Calculations on Mn1 Se3 V1 (space group P21/m) with r²SCAN+rVV10 yield a cell volume of 202.9 Å³, a number of atoms in the cell of 10 and a volume per atom of 20.29 Å³.

With DFT (r2SCAN), we obtain for N3 Zn5 (space group C2/m) a cell volume V (Z = 4) of 413.8 Å³.

Calculations on Cl2 Ge1 Y2 (space group C2/m) with rVV10 yield a unit cell volume of 264.8 Å³, a number of atoms in the cell of 10 and a volume per atom of 26.48 Å³.

With SevenNet-0 (machine-learned potential), we obtain for HgZnSSe (space group P3m1) a conventional cell volume of 403.4 Å³ and a number of formula units Z of 4.

Calculations on O1 Se1 Zr1 (space group P4/nmm) with RPBE yield a conventional cell volume (6 atoms) of 92.66 Å³.

With DFT (r2SCAN), we obtain for Al2 Bi1 O9 Y3 (space group P21/c) a cell volume V of 835.2 Å³ and a number of formula units Z of 4.

With DFT (r2SCAN), we obtain for Sn1 Te1 (space group Pnma) a unit cell volume of 263.9 Å³ and a number of atoms in the cell of 8.

With HISS, we obtain for Cu3Au-type Pt3In a unit cell volume (Z = 1) of 63.54 Å³.

With DFT (r2SCAN), we obtain for HfZrTiN2 (space group Cm) a conventional cell volume of 264.7 Å³, a number of formula units Z of 4 and a volume per atom of 13.24 Å³.

Calculations on tetragonal BiOCl (space group P4/nmm) with r²SCAN+D4 yield a volume of the unit cell of 112.3 Å³, a number of atoms in the cell of 6 and a volume per atom of 18.72 Å³.

Calculations on LiBi (space group P4/mmm) with r²SCAN+rVV10 yield a unit cell volume (2 atoms) of 47.02 Å³ and a volume per atom of 23.51 Å³.

With r²SCAN+rVV10, we obtain for Gd(OH)2Cl·H2O (space group C2/m) a unit cell volume of 400.0 Å³, a number of formula units Z of 4 and a volume per atom of 11.11 Å³.

With hybrid DFT (HSE06), we obtain for Gd3 Mg1 O1 (space group R-3m) a unit-cell volume (hexagonal axes, Z = 3) of 352.4 Å³.

With r²SCAN+D3(BJ)-ATM, we obtain for Lu1 Rb2 S4 Sc1 (space group P2/m) a volume of the unit cell (Z = 1) of 199.2 Å³ and a volume per atom of 24.90 Å³.

With AM05, we obtain for Ag1 Ba1 Ga3 (space group I-4m2) a volume of the unit cell of 221.2 Å³ and a number of formula units Z of 2.

With PET-MAD-S 1.6 (machine-learned potential), we obtain for Ti8CN3 (space group P2/m) a unit-cell volume (Z = 1) of 149.9 Å³.